Compound & Space group & Theory & Remark & Result \\
\hline
pyrophanite (MnTiO3) & R-3 & r2SCAN+U & - & net moment 0.00 μB/formula unit \\
orthorhombic Tc$_{3}$Ge$_{5}$ & Pnna & r²SCAN & - & net magnetic moment 0.97 μB per formula unit \\
cubic Y$_{3}$Cu$_{3}$Sb$_{4}$ & I$\bar{4}$3d & GGA-PBEsol & - & total spin moment 0.00 μB per formula unit \\
W3O8 & Pbam & r2SCAN+U & - & total spin moment per formula unit 0.00 μB \\
tetragonal Sc$_{3}$CoPt$_{2}$ & P4/mmm & BEEF-vdW & another spin order may be lower & total magnetic moment 0.74 μB/formula unit \\
monoclinic Fe$_{2}$Co$_{3}$Pd$_{4}$ & C2/m & GGA-PBEsol & another spin order may be lower & magnetic moment per formula unit 12.43 μB \\
wurtzite cadmium(II) telluride & P6$_{3}$mc & r2SCAN+rVV10 & - & magnetic moment 0.00 μB/formula unit \\
tetragonal CuMnS$_{2}$ & I$\bar{4}$2d & r²SCAN & - & magnetic moment 4.0 μB/formula unit \\
cubic Sc$_{4}$HfZr$_{3}$Ir$_{4}$Co$_{4}$ & P$\bar{4}$3m & r²SCAN & another spin order may be lower & net magnetic moment 4.22 μB/formula unit \\
hexagonal SrCuSi & P6$_{3}$/mmc & r²SCAN & - & magnetic moment 0.00 μB per formula unit \\
trigonal NaNb$_{4}$C$_{3}$S$_{2}$ & P$\bar{3}$m1 & r²SCAN & - & net moment per formula unit 0.00 μB \\
trigonal Rh$_{3}$Co$_{7}$ & P3m1 & r²SCAN & another spin order may be lower & total spin moment 15.04 μB per formula unit \\
tetragonal CsPd$_{5}$TlTe$_{2}$ & P4/mmm & r2SCAN+rVV10 & - & magnetic moment 0.00 μB per formula unit \\
LaMnO3 & Fdd2 & GGA-PBE & - & magnetic moment per formula unit 0.00 μB \\
orthorhombic MnTe (manganese monotelluride) & Cmc2$_{1}$ & GGA-PBE & - & magnetic moment 0.00 μB/formula unit \\
cubic HgCr$_{2}$S$_{4}$ (mercury thiochromite) & Fd$\bar{3}$m & LDA (VWN) & - & total magnetic moment per formula unit 5.98 μB \\
Ti2FeCo2 & Immm & r²SCAN & doubtful; another spin order may be lower & magnetic moment per formula unit 2.73 μB \\
monoclinic MgV$_{47}$N$_{24}$ & Cm & GGA-PBEsol & - & magnetic moment 0.00 μB per formula unit \\
gamma-pentaniobium trisilicide & - & r2SCAN+rVV10 & - & total spin moment per formula unit 0.00 μB \\
triclinic CuAu$_{5}$Se$_{3}$ & P$\bar{1}$ & r2SCAN+rVV10 & - & total magnetic moment per formula unit 0.00 μB \\
monoclinic Zr$_{4}$AlSb$_{5}$ & P2$_{1}$ & r2SCAN+rVV10 & - & net magnetisation 0.00 μB per formula unit \\
Fe6SnGe2Si3 & P3m1 & GGA-PBE & another spin order may be lower & magnetic moment 6.75 μB per formula unit \\
Ag2CuSbTe4 & I-42m & r²SCAN & - & magnetic moment 0.00 μB/formula unit \\
Co2(AsO4)(OH) & Pnnm & r2SCAN+U & - & total magnetic moment 0.00 μB per formula unit \\